Calculated properties

Sr5Mn2N6 (space group C2/c, monoclinic) by r2SCAN => energy above the hull (EAH) 50 meV/atom, atomisation energy per atom 4.25 eV per atom, calculated density 4.75 g/cc
SrCa2H6 (space group Immm) by r²SCAN shifted to the HSE06 gap => static index of refraction (electronic only) 1.84, high-frequency dielectric constant 3.40, refractive index at 589 nm 1.91, static electronic birefringence 0.002, Δn(589 nm) 0.003, lowest photon energy with direct absorption coefficient α_dir ≥ 1 μm⁻¹ 4.03 eV
Mo (space group Im-3m) by r2SCAN => bulk resistivity at room temperature 5.4 uOhm cm [measured: resistivity 5.2 μΩ cm (bulk)]
antiperovskite La3InO (space group Pm-3m) by HSE06 => DOS within ~0.2 eV of E_F 0.481 states/eV per atom